First-principles data

K<sub>2</sub>CaZn<sub>2</sub>Te<sub>4</sub> (space group C2/m) / r²SCAN / ρ: 4.263 g/cm3 / mean nearest-neighbour (NN) spacing: 2.905 Å / a: 16.79 Å / unit cell dimension b: 4.406 Å / c-axis lattice parameter: 8.508 Å / interaxial angle β in the conventional cell: 109.9 °
Cd2In6Sn2AsP9 (space group C2), (310) surface / r2SCAN+rVV10 / surface energy γ: 0.87 J/m^2
Nb<sub>2</sub>Te<sub>3</sub>S (space group P3m1) / HSE06 / theoretical bandgap: 0.00 eV
CoAgSb6 (space group R-3) / r²SCAN (remark: without LO-TO splitting) / top zone-centre optical mode: 218 cm⁻¹
Ba<sub>4</sub>ZrN<sub>4</sub> (space group P-1) / r²SCAN / elastic tensor component C<sub>44</sub>: 20.9 GPa / elastic tensor component C<sub>55</sub>: 22.9 GPa / elastic tensor component C<sub>66</sub>: 22.9 GPa / elastic tensor component C<sub>14</sub>: -6.9 GPa / elastic tensor component C<sub>15</sub>: 9.6 GPa / elastic tensor component C<sub>16</sub>: -9.0 GPa
EuIr<sub>2</sub>B<sub>2</sub> (space group Fddd) / r²SCAN / elastic tensor component C<sub>11</sub>: 226 GPa / elastic tensor component C<sub>12</sub>: 147 GPa / elastic tensor component C<sub>13</sub>: 178 GPa / elastic tensor component C<sub>22</sub>: 324 GPa / elastic tensor component C<sub>23</sub>: 114 GPa / elastic tensor component C<sub>33</sub>: 258 GPa
Y<sub>2</sub>Sc<sub>2</sub>BiSb (space group I4mm) / r2SCAN+rVV10 / ε″ (interband, 0.5 eV): 17 / ε″ (interband, 0.75 eV): 13 / ε″ (interband, 1 eV): 20 / ε″ (interband, 1.25 eV): 17 / ε″ (interband, 1.5 eV): 12 / ε″ (interband, 2 eV): 7.7
Ac3NpO6Cl3 (space group P63/m) / r²SCAN / shortest Np–O distance: 2.08 Å / shortest Ac–O distance: 2.54 Å / shortest Ac–Cl distance: 3.11 Å
AgZn<sub>4</sub> (space group C2/m), (001) facet, thickness t = 16.5 Å / PET-MAD-S 1.6 (machine-learned potential) / surface energy γ: 0.96 J/m^2
ZrNi<sub>4</sub>In (space group F-43m) / PBEsol+U / mean atomic volume: 13.3 Å^3/atom
Ti2TaP (space group Cmcm) / r²SCAN (remark: metallic, and in good metals electrons carry most of the heat) / Pugh ratio (K/G): 1.89 / longitudinal wave velocity: 6.12 km/s / transverse speed of sound: 3.41 km/s / average elastic wave velocity v<sub>m</sub>: 3.80 km/s / Debye temperature θ<sub>D</sub>: 454 K / theoretical minimum κ<sub>L</sub>: 1.2 W m⁻¹ K⁻¹
Mg4SiGeO8 (space group F-43m) / HSE06+BSE / E<sub>b</sub> (lowest direct exciton): 0.688 eV / E<sub>X</sub> (lowest bright state): 5.297 eV / refractive index at 589 nm including excitonic effects: 1.746
BaTiO<sub>3</sub>/CaSnO<sub>3</sub> heterojunction (substrate: BaTiO<sub>3</sub>(001)) / a dielectric-dependent hybrid + SOC / valence band offset ΔE<sub>v</sub> (positive if lower in CaSnO<sub>3</sub>): 1.02 eV / theoretical bandgap of BaTiO<sub>3</sub>: 3.19 eV / theoretical bandgap of CaSnO<sub>3</sub>: 4.80 eV
silicon arsenide (space group Cmc2<sub>1</sub>) / r2SCAN+rVV10 / elastic tensor component C<sub>44</sub>: 15.4 GPa / elastic tensor component C<sub>55</sub>: 8.7 GPa / elastic tensor component C<sub>66</sub>: 36.7 GPa
CaGa<sub>4</sub>O<sub>7</sub> (space group C2/c), evaluated at temperature T = 600 K / r²SCAN / cubic anharmonic force as a percentage of the harmonic force at classical thermal displacements: 23 / four-phonon scattering as a percentage of all scattering of heat-carrying phonons: 16 / percentage of lattice thermal conductivity from wave-like tunnelling: 19
LiNiSnO4 (space group Imma), temperature: 300, mass of: Sn, mass: 47.9 / Boltzmann equation in r2SCAN+U, with Sn's mass set to 47.9 (remark: without scattering by spins) / κ<sub>l</sub>,avg (300 K, BTE, r2SCAN+U, mass of one element modified): 9.68 W m⁻¹ K⁻¹ / phonon thermal conductivity κ<sub>ph</sub> in the best heat-conducting direction at 300 K with the mass of one atomic species altered (Boltzmann transport, r2SCAN with a Hubbard U correction): 12.11 W m⁻¹ K⁻¹ / smallest principal value of the lattice thermal conductivity tensor at 300 K from the Boltzmann transport equation with r²SCAN+U and a modified mass for one element: 8.45 W m⁻¹ K⁻¹ / lattice thermal conductivity anisotropy ratio κ<sub>max</sub>/κ<sub>min</sub> at 300 K (BTE, r2SCAN+U, one element's mass changed): 1.43 / average isotopically pure lattice thermal conductivity at 300 K (BTE, r2SCAN+U, atomic mass of one element modified): 9.79 W m⁻¹ K⁻¹ / r²SCAN+U phonon BTE thermal conductivity in the a direction at 300 K with a modified mass for one atomic species: 12.11 W m⁻¹ K⁻¹
NaGaGe2O6 (space group C2/c) / r²SCAN / EFG tensor eigenvalue V<sub>zz</sub> for Na: 1.13 ×10²¹ V/m² / sodium electric field gradient (EFG) asymmetry parameter: 0.65 / magnitude of C<sub>Q</sub>(Na): 2.83 MHz / highest Na NQR frequency: 1.51 MHz / EFG tensor eigenvalue V<sub>zz</sub> for Ga: -1.61 ×10²¹ V/m² / gallium electric field gradient (EFG) asymmetry parameter: 0.17
HfZr4TaN6 (space group P3m1) / PET-MAD-S 1.6 (machine-learned potential) / lowest optical-branch frequency at the BZ center (negative for an imaginary mode): 70.89 cm⁻¹
sodium telluride (space group Fm-3m), holes in the valence band / r2SCAN + SOC / (S²σ/τ)_max at T = 300 K subject to abs(S) ≥ 100 μV/K: 13 ×10¹⁰ W/(m K² s)
LiLa<sub>2</sub>TcO<sub>6</sub> (space group P2<sub>1</sub>/c) / r²SCAN / Curie temperature T<sub>C</sub>: 33 K / mean-field transition temperature T<sub>MF</sub>: 46 K / paramagnetic Curie–Weiss temperature: 46 K / magnon band width: 29 meV / spin-wave stiffness constant D: 47 meV Å² / micromagnetic exchange stiffness: 0.31 pJ/m
WRh2Ir (space group Ama2) / r²SCAN / shortest W–Rh distance: 2.68 Å / shortest Rh–Ir distance: 2.69 Å
Na<sub>2</sub>Sb<sub>4</sub>O<sub>7</sub> (space group C2/c), F substitutional on O (F<sub>O</sub>), 8f lattice site located at 0.14, 0.14, 0.49 / HSE06 / transition level (-1/+1) above E<sub>v</sub>: 2.97 eV / transition level (-1/+1) below E<sub>c</sub>: 1.07 eV
TiV<sub>2</sub>Cu (space group P4mm) / r²SCAN / CIE L*: 80 / CIELAB a*: -1 / CIELAB yellow-blue coordinate b*: 3 / chroma C*: 3
SrMgNiZn<sub>2</sub> (space group Imm2) / r²SCAN / elastic tensor component C<sub>11</sub>: 65.8 GPa / elastic tensor component C<sub>12</sub>: 35.8 GPa / elastic tensor component C<sub>13</sub>: 43.6 GPa / elastic tensor component C<sub>22</sub>: 77.0 GPa / elastic tensor component C<sub>23</sub>: 44.8 GPa / elastic tensor component C<sub>33</sub>: 74.7 GPa